Compound; Space group; Functional; Effective hole mass in the layer plane [m₀]; m*_DOS,h [m₀]; NV (300 K) [cm^-3]; Spacing between the uppermost valence band and the next one of like spin [eV]; Depth of the opposite-spin valence-band top below the VBM [eV]
CoMnO4; C2/m; r²SCAN+U+rVV10; 2.2; 3.9; 1.9e+20; 0.15; 0.18
NaGeVS₃; P2₁/m; r²SCAN+rVV10; 0.98; 1.0; 2.6e+19; 0.39; 0.12
MgPuCl6; C2/m; r²SCAN+rVV10; 1.9; 1.4; 4.3e+19; 0.23; 0.46
Mn₅O₉F; P1; r²SCAN+U+rVV10; 8.3; 5.8; 3.5e+20; 0.84; 1.20